Simulation summary

formula, space group, theory, remark, result
GeSn₉, R3m, HSE06, -, unit cell volume (hexagonal axes) 1018 Å³; number of formula units Z 3
HfMoN₂ (hafnium molybdenum nitride), P6̄m2, MACE-MPA-0 (machine-learned potential), doubtful: it relaxed to a cell whose proportions differ from the given one's by over 8%, unit cell volume 43.50 Å³; number of atoms in the cell 4
Rb₂PbO₃ (rubidium lead oxide), Cmc2₁, r²SCAN+rVV10, -, unit-cell volume (24 atoms) 479.0 Å³
NaCl-type AlAs, -, r²SCAN, -, cell volume 145.4 Å³; number of formula units Z 4